crystal	space group	system	method	remark	result	expt.
Ir1 Mn1 Rh4	Cmmm, #65	-	r2SCAN	-	width of hyperbolic range 0.00 eV; mean interband ε2 from 800 to 2500 nm 91	-
N4 Na2 Re1 Y1	I2₁2₁2₁, #24	-	r2SCAN shifted to the HSE06 gap	-	refractive index at 589 nm (along a) 2.47; refractive index at 589 nm (along b) 2.56; refractive index at 589 nm (along c) 2.66	-
Ge	P43212	Be substituting for Ge (site 2 of 2), 1 in 24	PBEsol	doubtful	substitution energy 1.50 eV	-
Ge6 Ru6 Sc1	P6/mmm, #191	-	r2SCAN	-	formation energy -0.24 eV/atom	-
La3Ru on amorphous Al2O3	-	-	r2SCAN	a learned potential made the glass	work function of the parted electrode 2.577 eV	-
Sn4S3Te	C2/m	-	HSE03	-	computed band gap 0.00 eV	-
EuAsO4	I41/amd	-	r2SCAN	-	magnetisation 0.85 T	-
Ti2MoC3	Pnma	-	r2SCAN	-	states at the Fermi level per eV per atom of its element (Ti 3d) 0.33; states at the Fermi level per eV per atom of its element (Mo 4d) 0.59; states at the Fermi level per eV per atom of its element (C 2p) 0.13	-
Nb1 Ru4 Y3	P4/mmm, #123	-	LAK	-	volume 19.6 Å³/atom	-
thortveitite-type Sc₂Ge₂O₇	C2/m, #12	+1.5% isotropic strain within the (100) plane	PBEsol	-	lowest optical phonon at the zone centre (negative if imaginary) -68.23 cm⁻¹; mean electronic relative permittivity 3.886; long-wavelength refractive index (mean over directions) 1.971	unstrained Sc2Ge2O7 (C2/m): refractive index 1.847
As2 C2 O6 S2	C2/c, #15	at a pressure of 6 GPa	rVV10	-	lowest optical phonon at the zone centre (negative if imaginary) 33.32 cm⁻¹	-
Au4 Bi1 Sb3	Pm-3m, #221	-	r2SCAN	-	wavelength (dip in reflectance) 570 nm; reflectance (dip in reflectance) 76 %	-